First-principles data

Ga2SnTe (space group I-42d)
functional: HSE06+D3
magnetic moment: 0.00 μB/formula unit

KSmSe2 (space group R-3m)
functional: HISS
remark: other calculations of this phase find no net moment
magnetic moment: 5.0 μB/formula unit

Ag3CuI4 (space group P-43m)
functional: r2SCAN+rVV10
magnetic moment: 0.00 μB/formula unit

HgCdF5 (space group C2/c)
functional: r2SCAN meta-GGA
magnetic moment: 0.00 μB/formula unit

MgB3C2N (space group C2/c)
functional: r2SCAN meta-GGA
magnetic moment: 0.00 μB/formula unit

Sr3Rh2O9 (space group R-3c)
functional: r2SCAN meta-GGA
magnetic moment: 0.00 μB/formula unit

Ta4C2PCl (space group R-3m)
functional: r2SCAN+rVV10
magnetic moment: 0.00 μB/formula unit

α′-CoFe
functional: revPBE
magnetic moment: 4.59 μB/formula unit

PtGa2O5 (space group C2/m)
functional: HSE06 hybrid DFT
magnetic moment: 0.00 μB/formula unit

LaTa7O19 (space group P-6c2)
functional: r2SCANh
magnetic moment: 0.00 μB/formula unit

CoCu4Si3 (space group P-31m)
functional: DFT (PBE)
magnetic moment: 0.00 μB/formula unit

ScMnGe2 (space group Immm)
functional: r2SCAN meta-GGA
magnetic moment: 3.2 μB/formula unit

Hf2Ta3CrC6 (space group Cm)
functional: RPBE
remark: another spin order may be lower
magnetic moment: 1.93 μB/formula unit

Ta2NiS4 (space group P-3m1)
functional: r2SCAN+rVV10
magnetic moment: 0.00 μB/formula unit

TiVCu4Al2 (space group P4/mmm)
functional: r2SCAN meta-GGA
magnetic moment: 0.00 μB/formula unit

KPrCdSe3 (space group Cmcm)
functional: HISS
remark: another spin order may be lower
magnetic moment: 2.00 μB/formula unit

Tl2CoSiO4 (space group Pc)
functional: r2SCAN meta-GGA
remark: another spin order may be lower
magnetic moment: 3.00 μB/formula unit

WCrSb2Cl2 (space group P-6m2)
functional: rev-vdW-DF2
remark: another spin order may be lower
magnetic moment: 4.02 μB/formula unit

BaCa2P2 (space group P-3m1)
functional: r2SCAN+rVV10
magnetic moment: 0.00 μB/formula unit

BaCu2Te2 (space group Pnma)
functional: r2SCAN meta-GGA
magnetic moment: 0.00 μB/formula unit

Na15Sc2Se3 (space group R-3m)
functional: r2SCAN meta-GGA
magnetic moment: 0.00 μB/formula unit

Na2Be5O6 (space group P-4m2)
functional: r2SCAN meta-GGA
magnetic moment: 0.00 μB/formula unit

NaBaSnTaO6 (space group P4/nmm)
functional: r2SCAN meta-GGA
magnetic moment: 0.00 μB/formula unit

SrPbMnO4 (space group P4/mbm)
functional: r2SCAN+rVV10
magnetic moment: 0.00 μB/formula unit